DFT results

When the (101) facet of orthorhombic Hf2Sn (Pnma, orthorhombic) is calculated with DFT (r2SCAN), the work function is 4.16 eV. We ran hybrid DFT (HSE06) on a (100)-cut slab of PdPb2 (ca. 14 Å thick, outermost lead exchanged for germanium) and found that its work function is 4.54 eV. When the (112) facet of tetragonal molybdenum monoboride (I41/amd, tetragonal) is calculated with DFT (PBEsol), the work function is 4.86 eV. When the (10-10) facet of hexagonal HfWC2 (P63/mmc, hexagonal) is calculated with DFT (r2SCAN), the work function is 3.93 eV. We ran DFT (PBEsol) on the (11-20) surface of SrLaCu2Sb2 (P-3m1) (8.8 Å film) and found that its work function is 3.33 eV. When the (110) facet of cubic Ir3Ge7 (Im-3m, cubic) is calculated with DFT (r2SCAN), the work function is 4.46 eV. When the (100) surface of HfPt2Cu (I4/mmm) (7.9 Å film) is calculated with MS-B86bl, the work function is 4.52 eV. When the (100) facet of tetragonal Sr4BiPO (I4mm, tetragonal) (Sr4BiPO termination above Sr4BiPO) is calculated with r2SCAN+rVV10, the work function is 2.81 eV. We ran r2SCAN+rVV10 on a free-standing 2D crystal of monoclinic Mo2VSe6 (Cm, monoclinic) (2L) and found that its work function is 5.45 eV. When the (10-11) facet of hexagonal TmCd2 (P6/mmm, hexagonal) (Cd termination above Tm) is calculated with DFT (r2SCAN), the work function is 3.76 eV. We ran DFT (r2SCAN) on the (001) facet of monoclinic Cu3SnO4 (Cm, monoclinic) (a half-occupied layer of Cu termination above O) and found that its work function is 5.67 eV. We ran DFT (r2SCAN) on the (111) facet of tetragonal Mg6Ga2N (P4/mmm, tetragonal) and found that its work function is 3.60 eV. When the (100) facet of orthorhombic KPtGe2 (Cmcm, orthorhombic) is calculated with DFT (r2SCAN), the work function is 3.30 eV. When the (110) facet of rutile-type tantalum dioxide (O termination above Ta2O2) is calculated with DFT (r2SCAN), the work function is 3.68 eV. When the (201) facet of tetragonal Nb2FeB2 (P4/mbm, tetragonal) (B termination above Nb) is calculated with DFT (r2SCAN), the work function is 4.37 eV. When the (100) surface of Sc5MgCo4 (P4/mmm) (ending in MgCo4 over 5 Sc) is calculated with DFT (r2SCAN), the work function is 3.90 eV. We ran DFT (r2SCAN) on the (110) surface of LiPd2Al (Fm-3m) and found that its work function is 4.17 eV. We ran DFT (r2SCAN) on the (10-11) facet of hexagonal CuIn (P6/mmm, hexagonal) (a half-occupied layer of Cu termination above In) and found that its work function is 4.20 eV. We ran DFT (r2SCAN) on the (010) facet of orthorhombic SrRh2O4 (Pmmn, orthorhombic) (a half-occupied layer of Sr termination above 2 O) and found that its work function is 2.13 eV. When the (010) facet of orthorhombic La5RuSn2 (Pbam, orthorhombic) (slab thickness = 6.2 Å) is calculated with HSE12s, the work function is 2.84 eV. When the (110) facet of orthorhombic Mn5Ge (Cmmm, orthorhombic) (Mn termination above Mn and Ge) is calculated with DFT (r2SCAN), the work function is 3.62 eV. We ran DFT (PBEsol) on the (11-20) surface of Ti3TaC2N2 (R-3m) (7.6 Å film) and found that its work function is 3.63 eV. When the (111) facet of tetragonal RhIn2Ga (P42/mnm, tetragonal) is calculated with r2SCAN+rVV10, the work function is 4.26 eV. When the (001) facet of orthorhombic La3Y2Mg3 (Immm, orthorhombic) (LaMg termination above Mg) is calculated with DFT (r2SCAN), the work function is 3.27 eV.